Within r2SCAN+rVV10, C6H2K2N2O4 [Pnma] is found to have a quadrupole coupling size (N) of 4.73 MHz and a highest NQR line (N) of 3.95 MHz. BaAsF5 [P-1] was studied in r2SCAN with spin–orbit coupling, where its valence spin splitting equals 0.00 meV, its valence spin splitting coefficient α equals 0.00 eV Å, its conduction spin splitting equals 0.00 meV and its conduction spin splitting coefficient α equals 0.00 eV Å. WNiO4 [P2/c] was studied in r2SCAN+U, where its elastic constant (C46) equals -25.5 GPa. The Cd(Ag) defect in Ga2AgPtSr [Cmme] (sublattice concentration 1/6) was studied in PET-OMat-S (machine-learned potential), where its substitution energy equals -0.02 eV.